Simulation summary

BaAuSeF (space group Cmme) | r²SCAN | elastic constant (C11): 74.1 GPa | elastic constant (C12): 31.7 GPa | elastic constant (C13): 33.4 GPa | elastic constant (C22): 71.8 GPa | elastic constant (C23): 51.9 GPa | elastic constant (C33): 67.2 GPa
NaErS2 (space group R-3m), S vacancy | HSE (remark: further charges may be stable; 4f levels left out) | transition level above valence band (+2/+1): 2.00 eV | transition level below conduction band (+2/+1): 1.25 eV | transition level above valence band (+1/0): 2.78 eV | transition level below conduction band (+1/0): 0.48 eV
Cu$_2$La$_3$Mg (space group P4/mmm) | r²SCAN | formation energy: -0.1 eV per atom
monoclinic Mg4SSeTe2 (space group Cm) | HSE | volume: 29 Å³ per atom